{"formula": "Al3Te3I", "sg": "Pnma", "case": "at 600 K", "xc": "r2SCAN+rVV10", "cutoff frequency for 50% of the phonon heat transport [1/cm]": 46, "cutoff frequency for 90% of the phonon heat transport [1/cm]": 93}
{"formula": "Ga2 Ge1 Ni1 O6", "sg": "No. 15", "case": "for T = 600 K", "xc": "r2SCAN+U", "cutoff frequency for 50% of the phonon heat transport [1/cm]": 72, "cutoff frequency for 90% of the phonon heat transport [1/cm]": 184}
{"formula": "Cu1 F6 Zr1", "sg": "No. 2", "case": "for T = 300 K", "xc": "DFT-r2SCAN", "cutoff frequency for 50% of the phonon heat transport [1/cm]": 56, "cutoff frequency for 90% of the phonon heat transport [1/cm]": 217}
{"formula": "Ba1 Mg3 N4 Ti1", "sg": "No. 8", "case": "for T = 300 K", "xc": "DFT-r2SCAN", "cutoff frequency for 50% of the phonon heat transport [1/cm]": 70, "cutoff frequency for 90% of the phonon heat transport [1/cm]": 308}
{"formula": "BaP3", "sg": "C2/m", "case": "at 300 K", "xc": "r2SCAN+rVV10", "cutoff frequency for 50% of the phonon heat transport [1/cm]": 41, "cutoff frequency for 90% of the phonon heat transport [1/cm]": 95}
{"formula": "O4 Rh1 Sr2", "sg": "No. 142", "case": "for T = 600 K", "xc": "DFT-r2SCAN", "cutoff frequency for 50% of the phonon heat transport [1/cm]": 51, "cutoff frequency for 90% of the phonon heat transport [1/cm]": 238}
{"formula": "β-NiB4O7", "case": "for T = 300 K", "xc": "r2SCAN+U", "cutoff frequency for 50% of the phonon heat transport [1/cm]": 112, "cutoff frequency for 90% of the phonon heat transport [1/cm]": 306}
{"formula": "Ba3 Fe2 O9 Rh1", "sg": "No. 186", "case": "for T = 600 K", "xc": "r2SCAN+U", "cutoff frequency for 50% of the phonon heat transport [1/cm]": 54, "cutoff frequency for 90% of the phonon heat transport [1/cm]": 211}